DFT results

r2SCAN run on ScRu4Ge3 in I4/mmm finished: plasma energy ħω_p = 4.49 eV, Fermi velocity vF (rms) = 7.20 ×10⁵ m/s, figure of merit ρ0λ = 18.1 ×10⁻¹⁶ Ω m², smallest intraband plasma frequency = 4.01 eV, maximum plasma energy ħω_p = 4.72 eV, resistivity scaling figure of merit ρλ for the best axis = 16.4 ×10⁻¹⁶ Ω m²
r2SCAN run on tetragonal Ga9Ru5Sr2 in I4/mmm, tetragonal finished: plasma energy ħω_p = 2.11 eV, Fermi velocity vF (rms) = 2.60 ×10⁵ m/s, figure of merit ρ0λ = 31.3 ×10⁻¹⁶ Ω m², smallest intraband plasma frequency = 2.00 eV, maximum plasma energy ħω_p = 2.17 eV, resistivity scaling figure of merit ρλ for the best axis = 30.3 ×10⁻¹⁶ Ω m²
r2SCAN run on rhombohedral Co4MnTi3 in R-3m, rhombohedral finished: plasma energy ħω_p = 3.03 eV, Fermi velocity vF (rms) = 3.32 ×10⁵ m/s, figure of merit ρ0λ = 19.8 ×10⁻¹⁶ Ω m², smallest intraband plasma frequency = 3.02 eV, maximum plasma energy ħω_p = 3.05 eV, resistivity scaling figure of merit ρλ for the best axis = 19.2 ×10⁻¹⁶ Ω m²
r2SCAN run on orthorhombic NiCoMo2 in Pmmm, orthorhombic finished: plasma energy ħω_p = 5.13 eV, Fermi velocity vF (rms) = 4.30 ×10⁵ m/s, figure of merit ρ0λ = 9.35 ×10⁻¹⁶ Ω m², smallest intraband plasma frequency = 4.52 eV, maximum plasma energy ħω_p = 5.50 eV, resistivity scaling figure of merit ρλ for the best axis = 8.48 ×10⁻¹⁶ Ω m²
r2SCAN run on NdNiAl4 in Cmcm finished: plasma energy ħω_p = 4.18 eV, Fermi velocity vF (rms) = 5.89 ×10⁵ m/s, figure of merit ρ0λ = 18.1 ×10⁻¹⁶ Ω m², smallest intraband plasma frequency = 3.17 eV, maximum plasma energy ħω_p = 4.92 eV, resistivity scaling figure of merit ρλ for the best axis = 13.0 ×10⁻¹⁶ Ω m²
r2SCAN run on hexagonal PtTc3 in P63/mmc, hexagonal finished: plasma energy ħω_p = 5.42 eV, Fermi velocity vF (rms) = 6.99 ×10⁵ m/s, figure of merit ρ0λ = 12.3 ×10⁻¹⁶ Ω m², smallest intraband plasma frequency = 4.99 eV, maximum plasma energy ħω_p = 6.19 eV, resistivity scaling figure of merit ρλ for the best axis = 9.25 ×10⁻¹⁶ Ω m²
r2SCAN run on shandite-type In2Ni3Se2 finished: plasma energy ħω_p = 3.13 eV, Fermi velocity vF (rms) = 3.45 ×10⁵ m/s, figure of merit ρ0λ = 19.0 ×10⁻¹⁶ Ω m², smallest intraband plasma frequency = 2.48 eV, maximum plasma energy ħω_p = 3.40 eV, resistivity scaling figure of merit ρλ for the best axis = 16.3 ×10⁻¹⁶ Ω m²
r2SCAN+rVV10 run on rhombohedral AlIrCaSr in R3m, rhombohedral finished: plasma energy ħω_p = 3.29 eV, Fermi velocity vF (rms) = 4.61 ×10⁵ m/s, figure of merit ρ0λ = 22.6 ×10⁻¹⁶ Ω m², smallest intraband plasma frequency = 3.16 eV, maximum plasma energy ħω_p = 3.36 eV, resistivity scaling figure of merit ρλ for the best axis = 22.3 ×10⁻¹⁶ Ω m²
r2SCAN run on Sr2Ca5Sn3N2 in Cmmm finished: plasma energy ħω_p = 1.31 eV, Fermi velocity vF (rms) = 4.39 ×10⁵ m/s, figure of merit ρ0λ = 136 ×10⁻¹⁶ Ω m², smallest intraband plasma frequency = 0.42 eV, maximum plasma energy ħω_p = 1.78 eV, resistivity scaling figure of merit ρλ for the best axis = 74.4 ×10⁻¹⁶ Ω m²
r2SCAN+rVV10 run on Ca2LaCBi in P4/mmm finished: plasma energy ħω_p = 2.52 eV, Fermi velocity vF (rms) = 4.41 ×10⁵ m/s, figure of merit ρ0λ = 37.1 ×10⁻¹⁶ Ω m², smallest intraband plasma frequency = 2.16 eV, maximum plasma energy ħω_p = 3.13 eV, resistivity scaling figure of merit ρλ for the best axis = 22.2 ×10⁻¹⁶ Ω m²
r2SCAN run on tetragonal IrNi2Hf in P4/mmm, tetragonal finished: plasma energy ħω_p = 3.99 eV, Fermi velocity vF (rms) = 3.53 ×10⁵ m/s, figure of merit ρ0λ = 13.4 ×10⁻¹⁶ Ω m², smallest intraband plasma frequency = 3.78 eV, maximum plasma energy ħω_p = 4.38 eV, resistivity scaling figure of merit ρλ for the best axis = 9.66 ×10⁻¹⁶ Ω m²
r2SCAN+rVV10 run on rhombohedral Zr4InS8 in R-3m, rhombohedral finished: plasma energy ħω_p = 1.97 eV, Fermi velocity vF (rms) = 3.54 ×10⁵ m/s, figure of merit ρ0λ = 46.5 ×10⁻¹⁶ Ω m², smallest intraband plasma frequency = 0.81 eV, maximum plasma energy ħω_p = 2.35 eV, resistivity scaling figure of merit ρλ for the best axis = 33.3 ×10⁻¹⁶ Ω m²
r2SCAN+rVV10 run on La7NBr12 in R-3 finished: plasma energy ħω_p = 0.84 eV, Fermi velocity vF (rms) = 1.56 ×10⁵ m/s, figure of merit ρ0λ = 126 ×10⁻¹⁶ Ω m², smallest intraband plasma frequency = 0.55 eV, maximum plasma energy ħω_p = 1.22 eV, resistivity scaling figure of merit ρλ for the best axis = 68.4 ×10⁻¹⁶ Ω m²
r2SCAN run on hexagonal Ti4AsPN2 in P-6m2, hexagonal finished: plasma energy ħω_p = 2.87 eV, Fermi velocity vF (rms) = 3.95 ×10⁵ m/s, figure of merit ρ0λ = 26.7 ×10⁻¹⁶ Ω m², smallest intraband plasma frequency = 2.86 eV, maximum plasma energy ħω_p = 2.90 eV, resistivity scaling figure of merit ρλ for the best axis = 25.8 ×10⁻¹⁶ Ω m²
r2SCAN run on cubic ZnIrFeTa in F-43m, cubic finished: plasma energy ħω_p = 1.91 eV, Fermi velocity vF (rms) = 1.63 ×10⁵ m/s, figure of merit ρ0λ = 26.0 ×10⁻¹⁶ Ω m²
r2SCAN run on hexagonal Pt5Fe in P-62m, hexagonal finished: plasma energy ħω_p = 4.98 eV, Fermi velocity vF (rms) = 4.61 ×10⁵ m/s, figure of merit ρ0λ = 11.0 ×10⁻¹⁶ Ω m², smallest intraband plasma frequency = 4.84 eV, maximum plasma energy ħω_p = 5.05 eV, resistivity scaling figure of merit ρλ for the best axis = 9.88 ×10⁻¹⁶ Ω m²
r2SCAN run on ScRh2Cu in P4/mmm finished: plasma energy ħω_p = 5.07 eV, Fermi velocity vF (rms) = 3.72 ×10⁵ m/s, figure of merit ρ0λ = 8.12 ×10⁻¹⁶ Ω m², smallest intraband plasma frequency = 4.52 eV, maximum plasma energy ħω_p = 5.33 eV, resistivity scaling figure of merit ρλ for the best axis = 7.30 ×10⁻¹⁶ Ω m²
r2SCAN run on tetragonal Ga2InPd9 in P4/mmm, tetragonal finished: plasma energy ħω_p = 4.64 eV, Fermi velocity vF (rms) = 3.99 ×10⁵ m/s, figure of merit ρ0λ = 10.8 ×10⁻¹⁶ Ω m², smallest intraband plasma frequency = 4.35 eV, maximum plasma energy ħω_p = 4.78 eV, resistivity scaling figure of merit ρλ for the best axis = 10.3 ×10⁻¹⁶ Ω m²
r2SCAN run on rhombohedral BiSn6In12 in R-3m, rhombohedral finished: plasma energy ħω_p = 4.30 eV, Fermi velocity vF (rms) = 7.04 ×10⁵ m/s, figure of merit ρ0λ = 20.3 ×10⁻¹⁶ Ω m², smallest intraband plasma frequency = 4.19 eV, maximum plasma energy ħω_p = 4.51 eV, resistivity scaling figure of merit ρλ for the best axis = 19.2 ×10⁻¹⁶ Ω m²
r2SCAN run on triclinic CuIrRh3 in P-1, triclinic finished: plasma energy ħω_p = 3.95 eV, Fermi velocity vF (rms) = 2.72 ×10⁵ m/s, figure of merit ρ0λ = 9.52 ×10⁻¹⁶ Ω m², smallest intraband plasma frequency = 3.40 eV, maximum plasma energy ħω_p = 4.76 eV, resistivity scaling figure of merit ρλ for the best axis = 7.35 ×10⁻¹⁶ Ω m²
r2SCAN+rVV10 run on Cu2Se in C2/m finished: plasma energy ħω_p = 2.25 eV, Fermi velocity vF (rms) = 4.81 ×10⁵ m/s, figure of merit ρ0λ = 50.5 ×10⁻¹⁶ Ω m², smallest intraband plasma frequency = 1.53 eV, maximum plasma energy ħω_p = 2.55 eV, resistivity scaling figure of merit ρλ for the best axis = 33.9 ×10⁻¹⁶ Ω m²
r2SCAN run on orthorhombic Ir5NiHf6 in Immm, orthorhombic finished: plasma energy ħω_p = 4.37 eV, Fermi velocity vF (rms) = 4.66 ×10⁵ m/s, figure of merit ρ0λ = 12.8 ×10⁻¹⁶ Ω m², smallest intraband plasma frequency = 3.26 eV, maximum plasma energy ħω_p = 5.91 eV, resistivity scaling figure of merit ρλ for the best axis = 7.12 ×10⁻¹⁶ Ω m²
r2SCAN run on monoclinic Sn2Ni2Y in C2/m, monoclinic finished: plasma energy ħω_p = 4.82 eV, Fermi velocity vF (rms) = 5.18 ×10⁵ m/s, figure of merit ρ0λ = 11.5 ×10⁻¹⁶ Ω m², smallest intraband plasma frequency = 4.64 eV, maximum plasma energy ħω_p = 5.01 eV, resistivity scaling figure of merit ρλ for the best axis = 11.0 ×10⁻¹⁶ Ω m²
r2SCAN+rVV10 run on Ag2PTeSe4 in P1 finished: plasma energy ħω_p = 1.94 eV, Fermi velocity vF (rms) = 5.65 ×10⁵ m/s, figure of merit ρ0λ = 78.0 ×10⁻¹⁶ Ω m², smallest intraband plasma frequency = 0.38 eV, maximum plasma energy ħω_p = 3.26 eV, resistivity scaling figure of merit ρλ for the best axis = 27.9 ×10⁻¹⁶ Ω m²